First-principles data

DFT (r2SCAN) gives ruthenium-99 Mössbauer spectra of monoclinic Nb4CoRu5 (C2/m) a mean IS (vs. metallic Ru) of 0.00 mm/s.